Simulation summary

Task: estimate the r²SCAN result for tetragonal MnAl [P4/mmm] (remark: doubtful).
Answer: unit cell volume 27.78 Å³ and number of formula units Z 1

Task: estimate the r²SCAN+U result for MnO(OH) [Pmn21].
Answer: unit cell volume 68.08 Å³, number of formula units Z 2 and volume per atom 8.510 Å³

Q: What does r²SCAN+rVV10 give for Na2NpO2Br4 [C2/m]?
A: The unit cell volume (18 atoms) is 457.9 Å³.

Q: What does r²SCAN give for AuZnIn [F-43m]?
A: The unit cell volume (12 atoms) is 250.1 Å³.

Task: estimate the PBEsol result for CsGeI2Br [P4/mmm].
Answer: unit cell volume (Z = 1) 190.0 Å³

Q: What does PBEsol give for monoclinic MnCo2Pt4Ni [P2/m]?
A: The unit cell volume is 105.2 Å³ and the number of formula units Z is 1.

Q: What does PET-MAD-S 1.6 (machine-learned potential) give for trigonal Tl4V2O7 [P-3m1]?
A: The unit cell volume is 238.7 Å³, the number of formula units Z is 1 and the volume per atom is 18.36 Å³.

Q: What does r²SCAN give for monoclinic Pb3SeSTe [C2/c]?
A: The unit cell volume (24 atoms) is 728.3 Å³ and the volume per atom is 30.35 Å³.